First-principles data

Calculations on ZrBaO3 in I4/mcm with rigid-ion Morse (force field) (remark: doubtful) yield a unit cell volume (Z = 4) of 295.6 Å³.

With revPBE, we obtain for EuB6 in Pm-3m a unit cell volume of 73.08 Å³ and a number of atoms in the cell of 7.

Calculations on BeCo2Si2 in P-3m1 with DFT (r2SCAN) yield a unit cell volume of 54.40 Å³ and a number of formula units Z of 1.

Calculations on EuCdGeSe4 in Ama2 with vdW-DF3-opt2 yield a unit cell volume (Z = 4) of 744.5 Å³.

Calculations on EuNi5As3 in Cmcm with DFT (r2SCAN) yield a conventional cell volume of 527.8 Å³ and a number of atoms in the cell of 36.

With PBE+D3, we obtain for AlN in Fm-3m a cell volume V (Z = 4) of 66.28 Å³.

With PET-OMat-S (machine-learned potential), we obtain for GaPdSc in P-62m a volume of the conventional unit cell of 158.3 Å³, a number of atoms in the cell of 9 and a volume per atom of 17.59 Å³.

With DFT-PBE, we obtain for NiPt3Si4 in Cmc2_1 a unit cell volume of 471.7 Å³, a number of formula units Z of 4 and a volume per atom of 14.74 Å³.

Calculations on BiNaO2 in C2/c with r²SCAN+rVV10 yield a cell volume V of 241.9 Å³ and a number of formula units Z of 4.

Calculations on ordered LaMg2.5Cd1.5 in C222 with r²SCAN+D3(BJ) yield a cell volume (20 atoms) of 512.8 Å³ and a volume per atom of 25.64 Å³.

Calculations on V5Te4 in I4/m with DFT-PBEsol yield a unit cell volume of 353.6 Å³ and a number of atoms in the cell of 18.

With DFT (LDA), we obtain for RuCa2H6 in Fm-3m a unit-cell volume (Z = 4) of 348.7 Å³.